{"formula": "Cs₂In₂Cl₅", "sg": "Imma", "xc": "r2SCAN+rVV10", "field gradient Vzz (Cs) [×10²¹ V/m²]": 2.92, "field gradient's asymmetry (Cs)": 0.67, "quadrupole coupling size (Cs) [MHz]": 0.242, "highest NQR line (Cs) [MHz]": 0.049}
{"formula": "Zr₂AgN", "sg": "Cmcm", "xc": "r²SCAN", "field gradient Vzz (Ag) [×10²¹ V/m²]": 9.19, "field gradient's asymmetry (Ag)": 0.04, "field gradient Vzz (N) [×10²¹ V/m²]": -0.23, "field gradient's asymmetry (N)": 0.25, "quadrupole coupling size (N) [MHz]": 0.116, "highest NQR line (N) [MHz]": 0.094}
{"formula": "CsKLiI₃", "sg": "Cmcm", "xc": "r2SCAN+rVV10", "field gradient Vzz (Cs) [×10²¹ V/m²]": 0.58, "field gradient's asymmetry (Cs)": 0.71, "quadrupole coupling size (Cs) [MHz]": 0.048, "highest NQR line (Cs) [MHz]": 0.010, "field gradient Vzz (K) [×10²¹ V/m²]": -0.47, "field gradient's asymmetry (K)": 0.33}
{"formula": "Cs₂CaVCl₆", "sg": "Fm-3m", "xc": "r2SCAN+U+rVV10", "field gradient Vzz (Cl) [×10²¹ V/m²]": 7.13, "field gradient's asymmetry (Cl)": 0.00, "quadrupole coupling size (Cl) [MHz]": 14.1, "highest NQR line (Cl) [MHz]": 7.04}
{"formula": "Ce2BeSiC", "sg": "P21/m", "xc": "r²SCAN", "field gradient Vzz (C) [×10²¹ V/m²]": -0.91, "field gradient's asymmetry (C)": 0.55}
{"formula": "NaMnF4", "sg": "P21/c", "xc": "r2SCAN+U", "field gradient Vzz (Na) [×10²¹ V/m²]": 1.01, "field gradient's asymmetry (Na)": 0.56, "quadrupole coupling size (Na) [MHz]": 2.54, "highest NQR line (Na) [MHz]": 1.34, "field gradient Vzz (Mn) [×10²¹ V/m²]": -2.32, "field gradient's asymmetry (Mn)": 0.38}
{"formula": "Y₈SiBi₃Te₄", "sg": "R-3m", "xc": "r2SCAN+rVV10", "field gradient Vzz (Si) [×10²¹ V/m²]": 0.34, "field gradient's asymmetry (Si)": 0.00, "field gradient Vzz (Bi) [×10²¹ V/m²]": 3.69, "field gradient's asymmetry (Bi)": 0.17, "quadrupole coupling size (Bi) [MHz]": 37.6, "highest NQR line (Bi) [MHz]": 6.26}
{"formula": "Y₃RhIr₂ZnSn₂", "sg": "Amm2", "xc": "r²SCAN", "field gradient Vzz (Sn) [×10²¹ V/m²]": -3.15}
{"formula": "SrCuPu₂N₄", "sg": "Cmcm", "xc": "r²SCAN", "field gradient Vzz (Sr) [×10²¹ V/m²]": -3.92, "field gradient's asymmetry (Sr)": 0.14, "quadrupole coupling size (Sr) [MHz]": 28.9, "highest NQR line (Sr) [MHz]": 4.82, "field gradient Vzz (Cu) [×10²¹ V/m²]": -0.51, "field gradient's asymmetry (Cu)": 0.38}
{"formula": "SrLu₂S₄", "sg": "Pnma", "xc": "r²SCAN", "field gradient Vzz (Sr) [×10²¹ V/m²]": 0.44, "field gradient's asymmetry (Sr)": 0.67, "quadrupole coupling size (Sr) [MHz]": 3.27, "highest NQR line (Sr) [MHz]": 0.524}
{"formula": "AcUHfS₆", "sg": "P-31c", "xc": "r2SCAN+rVV10", "field gradient Vzz (Ac) [×10²¹ V/m²]": -0.104, "field gradient's asymmetry (Ac)": 0.24, "field gradient Vzz (Hf) [×10²¹ V/m²]": -4.69, "field gradient's asymmetry (Hf)": 0.00, "quadrupole coupling size (Hf) [MHz]": 382, "highest NQR line (Hf) [MHz]": 81.9}
{"formula": "Y8GaSe4S3", "sg": "R-3m", "xc": "r²SCAN", "field gradient Vzz (Ga) [×10²¹ V/m²]": -0.39, "field gradient's asymmetry (Ga)": 0.00, "quadrupole coupling size (Ga) [MHz]": 1.63, "highest NQR line (Ga) [MHz]": 0.816, "field gradient Vzz (S) [×10²¹ V/m²]": -1.14, "field gradient's asymmetry (S)": 0.36}
{"formula": "La₃PdPt₂Pb₃", "sg": "P-62m", "xc": "r²SCAN", "field gradient Vzz (La) [×10²¹ V/m²]": -3.50, "field gradient's asymmetry (La)": 0.92, "quadrupole coupling size (La) [MHz]": 17.4, "highest NQR line (La) [MHz]": 3.40, "field gradient's asymmetry (Pd)": 0.00}
{"formula": "SrCe3S6", "sg": "P21/m", "xc": "r2SCAN+rVV10", "field gradient Vzz (Sr) [×10²¹ V/m²]": 1.00, "field gradient's asymmetry (Sr)": 0.88, "quadrupole coupling size (Sr) [MHz]": 7.35, "highest NQR line (Sr) [MHz]": 1.14}
{"formula": "MgZnIn2", "sg": "P4/mmm", "xc": "r²SCAN", "field gradient Vzz (Mg) [×10²¹ V/m²]": -0.07, "field gradient's asymmetry (Mg)": 0.00, "quadrupole coupling size (Mg) [MHz]": 0.350, "highest NQR line (Mg) [MHz]": 0.105, "field gradient Vzz (Zn) [×10²¹ V/m²]": 0.47, "field gradient's asymmetry (Zn)": 0.00}
{"formula": "Lu₂HgS₄", "sg": "Fd-3m", "xc": "r²SCAN", "field gradient Vzz (Lu) [×10²¹ V/m²]": -1.17, "field gradient's asymmetry (Lu)": 0.00, "quadrupole coupling size (Lu) [MHz]": 98.8, "highest NQR line (Lu) [MHz]": 21.2, "field gradient Vzz (Hg) [×10²¹ V/m²]": 0.00, "field gradient Vzz (S) [×10²¹ V/m²]": 7.89}
{"formula": "Mg₂Ir₂B", "sg": "Cmmm", "xc": "r²SCAN", "field gradient Vzz (Mg) [×10²¹ V/m²]": -0.84, "field gradient's asymmetry (Mg)": 0.26, "quadrupole coupling size (Mg) [MHz]": 4.04, "highest NQR line (Mg) [MHz]": 1.20, "field gradient Vzz (B) [×10²¹ V/m²]": 2.13, "field gradient's asymmetry (B)": 0.22}
{"formula": "Na₄SnSe₄", "sg": "P-42₁c", "xc": "r2SCAN+rVV10", "field gradient Vzz (Se) [×10²¹ V/m²]": 32.2, "field gradient's asymmetry (Se)": 0.15}
{"formula": "V₅Sb", "sg": "Cmmm", "xc": "r²SCAN", "field gradient Vzz (Sb) [×10²¹ V/m²]": -4.17, "field gradient's asymmetry (Sb)": 0.53, "quadrupole coupling size (Sb) [MHz]": 54.8, "highest NQR line (Sb) [MHz]": 15.6}
{"formula": "Fr₂AgSbBr₆", "sg": "Fm-3m", "xc": "r2SCAN+rVV10", "field gradient Vzz (Fr) [×10²¹ V/m²]": 0.00, "field gradient Vzz (Ag) [×10²¹ V/m²]": 0.00, "field gradient Vzz (Sb) [×10²¹ V/m²]": 0.00, "field gradient Vzz (Br) [×10²¹ V/m²]": 30.8, "field gradient's asymmetry (Br)": 0.00, "quadrupole coupling size (Br) [MHz]": 230}
{"formula": "SrSnSb₂", "sg": "I4/mcm", "xc": "r2SCAN+rVV10", "field gradient Vzz (Sr) [×10²¹ V/m²]": 2.11, "field gradient's asymmetry (Sr)": 0.00, "quadrupole coupling size (Sr) [MHz]": 15.6, "highest NQR line (Sr) [MHz]": 2.60, "field gradient Vzz (Sn) [×10²¹ V/m²]": 0.40, "field gradient's asymmetry (Sn)": 0.00}
{"formula": "Rb2Mg(H2P2O7)2·2H2O", "sg": "P-1", "xc": "r²SCAN", "field gradient Vzz (Rb) [×10²¹ V/m²]": -3.51, "field gradient's asymmetry (Rb)": 0.46, "quadrupole coupling size (Rb) [MHz]": 11.3, "highest NQR line (Rb) [MHz]": 5.86, "field gradient Vzz (Mg) [×10²¹ V/m²]": -0.31, "field gradient's asymmetry (Mg)": 0.84}
{"formula": "CrMnAl₂₄", "sg": "C2/m", "xc": "r²SCAN", "field gradient Vzz (Cr) [×10²¹ V/m²]": -0.29, "field gradient's asymmetry (Cr)": 0.01, "quadrupole coupling size (Cr) [MHz]": 1.04, "highest NQR line (Cr) [MHz]": 0.518}
{"formula": "LuBiO₃", "sg": "C2/c", "xc": "r²SCAN", "field gradient Vzz (Bi) [×10²¹ V/m²]": -51.1, "field gradient's asymmetry (Bi)": 0.45, "quadrupole coupling size (Bi) [MHz]": 521, "highest NQR line (Bi) [MHz]": 85.5}
{"formula": "CsTlVCl₆", "sg": "C2", "xc": "r2SCAN+U+rVV10", "field gradient Vzz (Cs) [×10²¹ V/m²]": 5.07, "field gradient's asymmetry (Cs)": 0.56, "quadrupole coupling size (Cs) [MHz]": 0.421, "highest NQR line (Cs) [MHz]": 0.087, "field gradient Vzz (Tl) [×10²¹ V/m²]": -11.4, "field gradient's asymmetry (Tl)": 0.84}
{"formula": "Y₂ScSi₂", "sg": "P4/mbm", "xc": "r²SCAN", "field gradient Vzz (Y) [×10²¹ V/m²]": 2.97, "field gradient's asymmetry (Y)": 0.23, "field gradient Vzz (Sc) [×10²¹ V/m²]": 2.58, "field gradient's asymmetry (Sc)": 0.00, "quadrupole coupling size (Sc) [MHz]": 13.7, "highest NQR line (Sc) [MHz]": 2.94}
{"formula": "YPtAl", "sg": "Pnma", "xc": "r²SCAN", "field gradient Vzz (Y) [×10²¹ V/m²]": 5.30, "field gradient's asymmetry (Y)": 0.06, "field gradient Vzz (Al) [×10²¹ V/m²]": -1.09, "field gradient's asymmetry (Al)": 0.76, "quadrupole coupling size (Al) [MHz]": 3.86, "highest NQR line (Al) [MHz]": 1.06}
{"formula": "Na₃PdCr₂Se₆", "sg": "C2/m", "xc": "r²SCAN", "field gradient Vzz (Cr) [×10²¹ V/m²]": 1.75, "field gradient's asymmetry (Cr)": 0.61, "quadrupole coupling size (Cr) [MHz]": 6.36, "highest NQR line (Cr) [MHz]": 3.37}
{"formula": "TlSrGeCl₅", "sg": "C2/c", "xc": "r2SCAN+rVV10", "field gradient Vzz (Ge) [×10²¹ V/m²]": -7.83, "field gradient's asymmetry (Ge)": 0.45, "quadrupole coupling size (Ge) [MHz]": 37.1, "highest NQR line (Ge) [MHz]": 6.08}
{"formula": "Sc₂ZrCu₉", "sg": "R-3m", "xc": "r²SCAN", "field gradient Vzz (Sc) [×10²¹ V/m²]": -0.42, "field gradient's asymmetry (Sc)": 0.00, "quadrupole coupling size (Sc) [MHz]": 2.23, "highest NQR line (Sc) [MHz]": 0.477, "field gradient Vzz (Zr) [×10²¹ V/m²]": 5.45, "field gradient's asymmetry (Zr)": 0.00}
{"formula": "Ag₃ZnGa₆", "sg": "P-3m1", "xc": "r²SCAN", "field gradient Vzz (Zn) [×10²¹ V/m²]": -3.07, "field gradient's asymmetry (Zn)": 0.00, "quadrupole coupling size (Zn) [MHz]": 9.05, "highest NQR line (Zn) [MHz]": 2.72}
{"formula": "Hf₃Ru₄P₄", "sg": "Immm", "xc": "r²SCAN", "field gradient Vzz (Ru) [×10²¹ V/m²]": 0.87, "field gradient's asymmetry (Ru)": 0.66, "quadrupole coupling size (Ru) [MHz]": 9.64, "highest NQR line (Ru) [MHz]": 2.70}